compound, space group, functional, widening of HSE06's gap by G0W0 [eV]
rhombohedral Cs1 O1 Rb1, R-3m, derived from G₀W₀@HSE06, 0.75